| formula | space group | system | measured | method | remark | result |
|---|---|---|---|---|---|---|
| alpha-tin | Fd-3m | +3% (001) biaxial strain | - | MACE-MPA-0 (machine-learned potential) | - | lowest optical phonon at the zone centre (negative if imaginary) 148.3 cm⁻¹ |
| hexagonal WTiB4 | P6/mmm | - | - | r2SCAN | - | volume 8.6 Å³ per atom |
| β-gallium(II) sulfide | - | - | electronic permittivity = 6.7 (hexagonal, in the basal plane) | r2SCAN | - | electronic permittivity by r2SCAN 5.86 |
| tetragonal In4MgSc | P4/mmm | wavelength: 300, thickness: 10 | - | PBE, for the best-conducting or the mean polarisation | - | energy of the lowest plasmon for the best-conducting or the mean polarisation 11.51 eV |
| orthorhombic SnSr4Te5 | Imm2 | - | - | r2SCAN | - | energy of formation -1.67 eV per atom |
| AgMgO2 | P42/mmc | - | - | r2SCAN | - | volume 13.3 Å³ per atom |
| ZrSeTe | - | two-dimensional crystal, bilayer, 180° twist, Se on top of Te | - | LDA+SOC | - | density of states within about 0.2 eV of the Fermi level 0.261 states/eV per atom |
| orthorhombic CrCo2I6 | Pnnm | - | - | r2SCAN+U+rVV10 | - | largest altermagnetic splitting 0.29 eV; mean altermagnetic splitting 0.041 eV; lead of the best altermagnetic order over the best other 10.4 meV per magnetic atom |
| trigonal AlBaSiH | P3m1 | - | - | r2SCAN | - | theoretical band gap 0.93 eV |
| orthorhombic Tl2Se2S | Cmc2_1 | - | - | r2SCAN+rVV10 | without LO-TO splitting | top optical phonon 345 cm⁻¹ |
| cubic InTlCs2F6 | Fm-3m | - | - | HSE06 | without LO-TO splitting | top optical phonon 491 cm⁻¹ |
| orthorhombic Sn2PbZn3As5P | I2_12_12_1 | - | - | PBEsol | doubtful: it includes the strain energy of another functional's geometry | energy of mixing from Zn3PbSn2P6 and Zn3PbSn2As6 in the P-4m2 structure 0.593 meV/atom |
| 2H-barium nickelate | - | point defect V_{O}×, O-rich growth conditions | - | r2SCAN+U | - | defect formation energy 1.64 eV |
| monoclinic AuCsAsSe3 | C2/m | - | - | r2SCAN+rVV10 | the crystal is unstable | energy given off on taking up O2 4.36 eV per molecule |
| hexagonal NiYSi | P6_3/mmc | - | - | r2SCAN | - | density 5.35 g/cm³; energy above competing phases 21 meV/atom; cohesive energy 5.30 eV/atom; states at Fermi level 0.84 per eV per atom |
| tetragonal Hg2TeS | P-4m2 | - | - | PBE | - | volume 31.7 Å³ per atom |